Simulation summary

[r2SCAN shifted to the HSE06 gap] Mg₂ScTaO₆ (R3, rhombohedral): refractive index extrapolated to infinite wavelength = 1.94, ε∞ = 3.76, 589 nm refractive index = 1.97, optical anisotropy Δn in the long-wavelength limit = 0.041, double refraction for 589 nm light = 0.044, Abbe value = 41
[r2SCAN shifted to the HSE06 gap] BaTaN₂ (Cmce, orthorhombic): refractive index extrapolated to infinite wavelength = 4.30, ε∞ = 18.5, 589 nm refractive index = 1.83, optical anisotropy Δn in the long-wavelength limit = 2.782, double refraction for 589 nm light = 1.530, direct optical absorption onset E_onset at 1 μm⁻¹ = 0.58 eV
[r2SCAN+rVV10 shifted to the HSE06 gap] Na₂CuHgBr₆ (P1, triclinic): refractive index extrapolated to infinite wavelength = 2.03, ε∞ = 4.11, 589 nm refractive index = 2.21, optical anisotropy Δn in the long-wavelength limit = 0.160, double refraction for 589 nm light = 0.301, direct optical absorption onset E_onset at 1 μm⁻¹ = 2.05 eV
[r2SCAN shifted to the HSE06 gap] Ca₃Rh₂(SeO₃)₆ (R3̄c, rhombohedral): refractive index extrapolated to infinite wavelength = 1.96, ε∞ = 3.85, 589 nm refractive index = 2.01, optical anisotropy Δn in the long-wavelength limit = 0.100, double refraction for 589 nm light = 0.106, Abbe value = 25
[r2SCAN shifted to the HSE06 gap] Ba₂CaPbF₈ (I4/mmm, tetragonal): refractive index extrapolated to infinite wavelength = 1.59, ε∞ = 2.52, 589 nm refractive index = 1.60, optical anisotropy Δn in the long-wavelength limit = 0.001, double refraction for 589 nm light = 0.000, Abbe value = 58
[r2SCAN+U shifted to the HSE06 gap] Ba₄FeTa₁₀O₃₀ (Imm2, orthorhombic): refractive index extrapolated to infinite wavelength = 2.16, ε∞ = 4.68, 589 nm refractive index = 2.24, optical anisotropy Δn in the long-wavelength limit = 0.053, double refraction for 589 nm light = 0.064, direct optical absorption onset E_onset at 1 μm⁻¹ = 3.99 eV
[r2SCAN+rVV10 shifted to the HSE06 gap] C₁₃H₈Br₃CuN₂O (Pc, monoclinic): refractive index extrapolated to infinite wavelength = 1.97, ε∞ = 3.87, 589 nm refractive index = 2.08, optical anisotropy Δn in the long-wavelength limit = 0.376, double refraction for 589 nm light = 0.489, direct optical absorption onset E_onset at 1 μm⁻¹ = 2.62 eV
[r2SCAN+rVV10 shifted to the HSE06 gap] Rb₃BaMg₂Cl₉ (P3̄m1, trigonal): refractive index extrapolated to infinite wavelength = 1.63, ε∞ = 2.66, 589 nm refractive index = 1.65, optical anisotropy Δn in the long-wavelength limit = 0.019, double refraction for 589 nm light = 0.021, Abbe value = 49